When AgZn2Cl5 (Cmcm) is calculated with r2SCAN+rVV10 shifted to the HSE06 gap, the refractive index at long wavelengths is 1.76, the electronic permittivity is 3.09, the refractive index at 589 nm is 1.79, the birefringence at long wavelengths is 0.051, the birefringence at 589 nm is 0.057 and the Abbe number is 37.
When C7H3Cl2NO4 (P-1) is calculated with r2SCAN+rVV10 shifted to the HSE06 gap, the refractive index at long wavelengths is 1.80, the electronic permittivity is 3.25, the refractive index at 589 nm is 1.86, the birefringence at long wavelengths is 0.438, the birefringence at 589 nm is 0.497 and the Abbe number is 17.
We ran r2SCAN+rVV10 shifted to the HSE06 gap on KTl2BSe3 (P21/m) and found that its refractive index at long wavelengths is 2.68, its electronic permittivity is 7.20, its refractive index at 589 nm is 3.15, its birefringence at long wavelengths is 0.373, its birefringence at 589 nm is 0.797 and its onset of direct absorption at 1 per μm is 2.06 eV.
We ran r2SCAN shifted to the HSE06 gap on Li2PaRuO6 (R-3) and found that its refractive index at long wavelengths is 2.39, its electronic permittivity is 5.69, its refractive index at 589 nm is 2.58, its birefringence at long wavelengths is 0.093, its birefringence at 589 nm is 0.102 and its onset of direct absorption at 1 per μm is 2.70 eV.